Simulation summary

[PET-OMat-S (machine-learned potential)] trigonal Pt2Co3AgAl6 (P-3m1, #164): volume of the unit cell = 161.9 Å³, number of formula units Z = 1
[r2SCAN+rVV10] NaCl·H2O (Pmma): conventional cell volume (10 atoms) = 137.0 Å³, volume per atom = 13.70 Å³
[r²SCAN] orthorhombic Hf3TiSb2 (Immm, #71): unit cell volume = 252.5 Å³, number of formula units Z = 2
[r2SCAN+U] olivine lithium iron arsenate: unit cell volume = 313.6 Å³, number of atoms in the cell = 28
[r²SCAN] cubic ZrS2 (zirconium disulfide) (Fd-3m, #227): conventional cell volume (48 atoms) = 1144 Å³
[r2SCANh] ZnAl31As31Po (Cm): unit cell volume = 2944 Å³, number of formula units Z = 2, volume per atom = 23.00 Å³
[PBE] hexagonal Co2AlNi (P-6m2, #187): volume of the unit cell = 46.61 Å³, number of formula units Z = 1
[PBE] triclinic CaAuF7 (P-1, #2): cell volume = 259.4 Å³, number of formula units Z = 2